Computed values

Compound, Symmetry, Case, Functional, Remark, Result
Sn4Zn3BaO12, Im-3, "point defect V_O, in the growth that favours it most", r2SCAN with HSE06 band edges, further charges may be stable, formation energy in the +2 charge state with the Fermi level at the valence band maximum -3.68 eV; formation energy in the +1 charge state with the Fermi level at the valence band maximum -1.03 eV; formation energy in the 0 charge state with the Fermi level at the valence band maximum 1.60 eV
ZnCd2O3, Imm2, "point defect In_Cd, in the growth that favours it most", r2SCAN with HSE06 band edges, "further charges may be stable; Its formation energy is below zero at every Fermi level, so either the crystal takes up this defect in bulk, or a competing phase that would limit it isn't listed", formation energy in the +1 charge state with the Fermi level at the valence band maximum -2.01 eV; formation energy in the 0 charge state with the Fermi level at the valence band maximum -0.77 eV
HgBeTe2, I-42d, "F on Te's site, in the growth that favours it most", r2SCAN+rVV10 with HSE06 band edges, -, formation energy in the +1 charge state with the Fermi level at the valence band maximum 1.33 eV; formation energy in the 0 charge state with the Fermi level at the valence band maximum 2.43 eV; formation energy in the -1 charge state with the Fermi level at the valence band maximum 2.68 eV; formation energy in the -2 charge state with the Fermi level at the valence band maximum 4.30 eV; formation energy in the -3 charge state with the Fermi level at the valence band maximum 5.45 eV
ScAgBaTe2Se, Cmcm, "point defect V_Se, in the growth that favours it most", r2SCAN+rVV10 with HSE06 band edges, "further charges may be stable; By its imaginary polar vibration the perfect crystal would distort at 0 K, and these numbers are for the undistorted form", formation energy in the +2 charge state with the Fermi level at the valence band maximum 0.64 eV; formation energy in the +1 charge state with the Fermi level at the valence band maximum 0.88 eV; formation energy in the 0 charge state with the Fermi level at the valence band maximum 1.14 eV
Ag2O3, Fdd2, "point defect Ag_i, in equilibrium with the phases into which the crystal would decompose", r2SCAN with HSE06 band edges, -, formation energy in the +2 charge state with the Fermi level at the valence band maximum -1.35 eV
GaIn2BiS6, P21/m, "point defect F_S, site 2e at 0.46 0.25 0.73, in the growth that favours it most", r2SCAN+rVV10 with HSE06 band edges, further charges may be stable, formation energy in the +1 charge state with the Fermi level at the valence band maximum -0.98 eV; formation energy in the -1 charge state with the Fermi level at the valence band maximum 3.92 eV
Sn8Ba13Si6As22, I-42m, "point defect K_Ba, site 2a at 0 0 0, in the growth that favours it most", r2SCAN+rVV10 with HSE06 band edges, -, formation energy in the 0 charge state with the Fermi level at the valence band maximum 0.65 eV; formation energy in the -1 charge state with the Fermi level at the valence band maximum 0.68 eV
Cu2SrGeSe4, Ama2, "point defect N_Se, site 4b at 0.25 0.05 0.25, in the growth that favours it most", r2SCAN with HSE06 band edges, further charges may be stable, formation energy in the 0 charge state with the Fermi level at the valence band maximum 3.13 eV; formation energy in the -1 charge state with the Fermi level at the valence band maximum 3.46 eV
CaSnB2O6, R-3, "point defect Ca_Sn, in the growth that favours it most", r2SCAN with HSE06 band edges, further charges may be stable, formation energy in the -1 charge state with the Fermi level at the valence band maximum 5.17 eV; formation energy in the -2 charge state with the Fermi level at the valence band maximum 7.69 eV
Cu2HgO4, I41/a, "Cu on Hg's site, in equilibrium with the phases into which the crystal would decompose", r2SCAN with HSE06 band edges, -, formation energy in the -1 charge state with the Fermi level at the valence band maximum 2.52 eV
CuBaSF, P4/nmm, "point defect Ba_Cu, in the growth that favours it most", r2SCAN with HSE06 band edges, -, formation energy in the +1 charge state with the Fermi level at the valence band maximum 3.25 eV; formation energy in the -1 charge state with the Fermi level at the valence band maximum 7.92 eV; formation energy in the -2 charge state with the Fermi level at the valence band maximum 10.72 eV; formation energy in the -3 charge state with the Fermi level at the valence band maximum 13.50 eV
B2InO6Sc, R-3, "Tb-for-In substitution, in the growth that favours it most", r2SCAN with HSE06 band edges, further charges may be stable, formation energy in the 0 charge state with the Fermi level at the valence band maximum 0.29 eV
SmNaSe2, R-3m, "point defect Sm_Na, in the growth that favours it most", r2SCAN+rVV10 with HSE06 band edges, further charges may be stable, formation energy in the +2 charge state with the Fermi level at the valence band maximum -4.04 eV; formation energy in the +1 charge state with the Fermi level at the valence band maximum -1.64 eV; formation energy in the 0 charge state with the Fermi level at the valence band maximum 0.87 eV
kesterite-type SnMgCu2Se4, -, "point defect Zn_Cu, site 2a at 0 0 0, in the growth that favours it most", r2SCAN with HSE06 band edges, -, formation energy in the +1 charge state with the Fermi level at the valence band maximum -0.29 eV; formation energy in the 0 charge state with the Fermi level at the valence band maximum 0.66 eV
γ-Sr2GeSe4, -, "point defect Ni_Ge, in the growth that favours it most", r2SCAN+rVV10 with HSE06 band edges, -, formation energy in the +2 charge state with the Fermi level at the valence band maximum 1.34 eV; formation energy in the +1 charge state with the Fermi level at the valence band maximum 1.59 eV; formation energy in the 0 charge state with the Fermi level at the valence band maximum 2.18 eV; formation energy in the -1 charge state with the Fermi level at the valence band maximum 3.14 eV; formation energy in the -2 charge state with the Fermi level at the valence band maximum 5.01 eV; formation energy in the -3 charge state with the Fermi level at the valence band maximum 8.08 eV
ScSiTe3, P-31m, "point defect V_Sc, in the growth that favours it most", r2SCAN+rVV10 with HSE06 band edges, further charges may be stable, formation energy in the +2 charge state with the Fermi level at the valence band maximum 1.65 eV; formation energy in the +1 charge state with the Fermi level at the valence band maximum 1.43 eV; formation energy in the 0 charge state with the Fermi level at the valence band maximum 1.90 eV; formation energy in the -1 charge state with the Fermi level at the valence band maximum 2.49 eV; formation energy in the -2 charge state with the Fermi level at the valence band maximum 3.35 eV; formation energy in the -3 charge state with the Fermi level at the valence band maximum 4.56 eV